First-principles data

Within r2SCAN, LiInS2 (P-4m2) is found to have a hole eff. mass (directional harmonic avg.) of 0.647 mₑ.
Within r2SCAN, CdZn3O4 (R-3m) (remark: doubtful) is found to have a hole eff. mass (directional harmonic avg.) of 0.787 mₑ.
AlKO4Si (I-4, No. 82) (-1% biaxial strain parallel to (001)) was studied in mBEEF, where its hole eff. mass (directional harmonic avg.) equals 2.553 mₑ and its median optical transition energy equals 13.99 eV.
Within rVV10, Mg3Sn2ZnO6 (Pm) is found to have a hole eff. mass (directional harmonic avg.) of 1.691 mₑ, an isotropic shear modulus μ (Hill approximation) of 43.57 GPa, a Young's modulus (Voigt–Reuss–Hill average) of 114.0 GPa, a Poisson's ratio (Hill) of 0.308 and a polycrystalline longitudinal sound velocity of 5.660 km s⁻¹.
alpha-SeSn (+2.25% [010]/[001] shear strain) was studied in vdW-DF2, where its hole eff. mass (directional harmonic avg.) equals 0.350 mₑ. Experiment gives unstrained SeSn (orthorhombic, distorted NaCl, Pnma) a hole mass of 0.15 m_e.
Within vdW-DF, CsLaO6Sn2 (P4/mmm, No. 123) (remark: doubtful) is found to have a hole eff. mass (directional harmonic avg.) of 1.155 mₑ.
Within LDA, HfO8Zr3 (P1, No. 1) (remark: doubtful) is found to have a hole eff. mass (directional harmonic avg.) of 2.611 mₑ.
Within LDA, LiSbSe2 (R-3m) is found to have a hole eff. mass (directional harmonic avg.) of 0.651 mₑ.
Within PBEsol, AlGa3N4 (P3m1, No. 156) (uniaxial [0001] strain of +1.6%) is found to have a hole eff. mass (directional harmonic avg.) of 0.585 mₑ, an energy difference ΔE with respect to the unstrained lattice of 3.006 meV/atom and an applied uniaxial stress (σ > 0 for tension) of 5.553 GPa.
Within PBEsol, AsF5Fr2O (I4mm, No. 107) (uniaxial [110] strain of -1.6%) (remark: doubtful) is found to have a hole eff. mass (directional harmonic avg.) of 2.415 mₑ.
HgS3Te2Zn4 (Imm2, No. 44) was studied in TASK, where its hole eff. mass (directional harmonic avg.) equals 0.523 mₑ.
Cs4SnPbSb4 (I222) was studied in r2SCAN, where its hole eff. mass (directional harmonic avg.) equals 0.866 mₑ, its ω_max(Γ) of the simulation cell equals 170.9 cm⁻¹ and its formation energy referenced to the Ibam phases of Cs2SnSb2 and Cs2PbSb2 equals 0.442 meV/atom.
A free-standing 2D crystal of MoS3SeW (uniaxial strain ε_yy = +2%, y in-plane and ⊥ shortest lattice vector) was studied in r2SCAN, where its hole eff. mass (directional harmonic avg.) equals 2.314 mₑ, its energy difference ΔE with respect to the unstrained lattice equals 4.752 meV/atom and its uniaxial stress (tension positive) equals 2.512 N/m.
Within mBJ, Cd2LuO6Sb (C2/m, No. 12) (constrained to the Ca2LuSbO6 lattice) (remark: doubtful) is found to have a hole eff. mass (directional harmonic avg.) of 2.734 mₑ.
Ba2Bi2O7 (C2/m) (-2.4% biaxial strain in the (010) plane) was studied in r2SCAN (remark: doubtful), where its hole eff. mass (directional harmonic avg.) equals 2.047 mₑ.
Within SCAN+rVV10, Br5ClGe2Sr (Cm, No. 8) is found to have a hole eff. mass (directional harmonic avg.) of 1.662 mₑ.
Within LDA, C5FeO5 (C2/c, No. 15) (remark: doubtful) is found to have a hole eff. mass (directional harmonic avg.) of 7.537 mₑ.
O3SnZn (R32, No. 155) was studied in r2SCAN, where its hole eff. mass (directional harmonic avg.) equals 1.660 mₑ.
Within LDA, Ba3OS3SeSi (R3m, No. 160) (remark: doubtful) is found to have a hole eff. mass (directional harmonic avg.) of 0.814 mₑ.
Within r2SCAN, rhombohedral BiFeO3 (remark: doubtful) is found to have a hole eff. mass (directional harmonic avg.) of 1.562 mₑ.
Within r²SCAN+D3(BJ), C25H23NO (C2, No. 5) is found to have a hole eff. mass (directional harmonic avg.) of 4.011 mₑ.
CaF2I2Rb2 (I4/mmm, No. 139) was studied in OFR2, where its hole eff. mass (directional harmonic avg.) equals 1.017 mₑ.
Within r2SCAN, In5As3S3 (Pmm2) is found to have a hole eff. mass (directional harmonic avg.) of 0.195 mₑ.
BCuTe2 (I-42d, No. 122) was studied in PBEsol, where its hole eff. mass (directional harmonic avg.) equals 0.210 mₑ, its isotropic shear modulus μ (Hill approximation) equals 44.83 GPa, its Young's modulus (Voigt–Reuss–Hill average) equals 113.2 GPa, its elastic tensor component C11 equals 122.5 GPa and its elastic tensor component C12 equals 57.23 GPa.
Hg2MgS4Sn (I-42m, No. 121) was studied in TASK, where its hole eff. mass (directional harmonic avg.) equals 0.801 mₑ.
Within GLLB-SC, In5AlP5Sb (Pmm2) (+2% uniaxial strain along [100]) (remark: doubtful) is found to have a hole eff. mass (directional harmonic avg.) of 0.183 mₑ.
O8Sr3Ta2 (R-3m, No. 166) ([1-100] axis strained by +2%, remaining dimensions unchanged) was studied in PBEsol (remark: doubtful), where its hole eff. mass (directional harmonic avg.) equals 2.222 mₑ.
PbCdSn2SeS3 (Cm) was studied in PBEsol (remark: doubtful: the gap is so narrow that the bands may be inverted), where its hole eff. mass (directional harmonic avg.) equals 0.202 mₑ.
Within LDA, AsMgO3 (R-3, No. 148) is found to have a hole eff. mass (directional harmonic avg.) of 2.168 mₑ.
Within PBEsol, CdO7V2Zn (C2, No. 5) (remark: doubtful) is found to have a hole eff. mass (directional harmonic avg.) of 2.475 mₑ.
C4H12I4N2 (P-1) was studied in HLE17, where its hole eff. mass (directional harmonic avg.) equals 1.833 mₑ.
Pt2Se6Sn (C2/m, No. 12) (uniaxial [010] strain of +0.5%) was studied in LDA, where its hole eff. mass (directional harmonic avg.) equals 0.407 mₑ.